DFT results

[r²SCAN with HSE06 band edges] GaAlN2 (Pmc21), N on Ga's site: unpaired electrons (charge +2) = 0.00, unpaired electrons (charge +1) = 1, unpaired electrons (charge 0) = 0.00, unpaired electrons (charge -1) = 1, unpaired electrons (charge -2) = 0.00
[r²SCAN with HSE06 band edges] calcium monophosphide (#189), S_P center, site 4h at 1/3 2/3 0.2 (remark: further charges may be stable): unpaired electrons (charge 0) = 1, unpaired electrons (charge -1) = 0.00
[r²SCAN with HSE06 band edges] Sr3B2S6 (#15), Cl_S center, site 8f at 0.22 0.31 0.78: unpaired electrons (charge +1) = 0.00, unpaired electrons (charge 0) = 1, unpaired electrons (charge -1) = 0.00
[r²SCAN+rVV10 with HSE06 band edges] Cd3ZnTe4 (#215), V_Cd center: unpaired electrons (charge 0) = 0.00, unpaired electrons (charge -1) = 1, unpaired electrons (charge -2) = 0.00
[r²SCAN with HSE06 band edges] LiNbO3-type MgTiO3 (R3c), Al on Ti's site (remark: further charges may be stable): unpaired electrons (charge 0) = 1, unpaired electrons (charge -1) = 0.00
[r²SCAN with HSE06 band edges] Zn4V2O9 (#4), Si_V center, site 2a at 0.36 0.19 0.52: unpaired electrons (charge 0) = 1, unpaired electrons (charge -1) = 0.00
[r²SCAN with HSE06 band edges] Na3SbO3 (#217), Mg_Na center (remark: further charges may be stable): unpaired electrons (charge +1) = 0.00, unpaired electrons (charge 0) = 1
[r²SCAN with HSE06 band edges] Cu2HgIn2S5 (Cm), Li on Hg's site: unpaired electrons (charge 0) = 1, unpaired electrons (charge -1) = 0.00
[r²SCAN with HSE06 band edges] platinum(II) sulfide (#131), N_S center: unpaired electrons (charge +1) = 0.00, unpaired electrons (charge 0) = 1, unpaired electrons (charge -1) = 0.00
[r²SCAN with HSE06 band edges] Ag2Ti4O9 (#12), Al_Ti center, site 4i at 0.3 0 0.61 (remark: further charges may be stable): unpaired electrons (charge 0) = 1, unpaired electrons (charge -1) = 0.00